[r2SCAN meta-GGA] CaCu5-type Cu5Yb: permittivity at 633 nm (ε1) = -11, permittivity at 633 nm (ε2) = 9.8
[r²SCAN+SOC] Na2LiMnH6 in Fm-3m: magnetic anisotropy constant = -0.70 MJ/m³, magnetic anisotropy energy = -0.41 meV per magnetic atom
[r²SCAN+rVV10] Rb2CaSn2S4 in C2/m: mean Bader charge (Rb) = 0.81 e, mean Bader charge (Ca) = 1.51 e, mean Bader charge (Sn) = 0.85 e, mean Bader charge (S) = -1.21 e
[r²SCAN+U] Co8O2(TeO6)(AsO4)2 in P21/c: energy above hull = 0.0 meV/atom, density = 5.49 g/cm³, formation energy with spin-orbit coupling = -1.373 eV/atom
[r2SCAN meta-GGA] NbDyO4 in C2/c, No. 15: static permittivity = 19.4; vs observed: static permittivity 17.8 (ceramic, microwave frequency (GHz))
[r2SCAN meta-GGA] W4Ge3 in P4/nmm, No. 129: energy of formation = 0.10 eV/atom
[r²SCAN+rVV10, against HSE06's band edges] N6S5 in C2/c, No. 15, hydrogen in an interstitial position (H(i)): defect's deepest level, from the nearer band edge = 1.46 eV, defect's donor level, below the conduction-band bottom = 1.46 eV, defect's acceptor level, above the valence-band top = 2.90 eV, formation energy of interstitial H⁺ at the valence-band top = -1.26 eV
[r2SCAN meta-GGA] ZrSiO4 in I4_1/amd, No. 141, iron atom occupying a zirconium lattice site (Fe(Zr)), 1 in 6 (remark: doubtful: the moment doesn't fit the electron count, so bands are partly filled on this k-mesh): net spin moment of the cell = 4.505 μB, largest spin moment on one atom = 4.029 μB
[r2SCAN meta-GGA] Ga2InSr4 in R-3m, No. 166: interband ε2 (0.5 eV) = 40, interband ε2 (0.75 eV) = 37, interband ε2 (1 eV) = 31, interband ε2 (1.25 eV) = 33, interband ε2 (1.5 eV) = 25, interband ε2 (2 eV) = 16
[r²SCAN+rVV10 shifted to the HSE06 gap] NpAgYS4 in Imma, No. 74: calculated onset above band gap = 0.29 eV, onset of direct absorption at 10 per μm = 2.79 eV, direct absorption at 589 nm = 0.00 per μm, efficiency of an ideal solar cell 0.5 μm thick by direct absorption = 9.2 %
[r²SCAN with HSE06's shift] amorphous As21Se67S12 (remark: a learned potential made the glass): refractive index at 1550 nm = 2.635
[r2SCAN meta-GGA] BeB2C2 in Pmmn: energy of formation = -0.15 eV/atom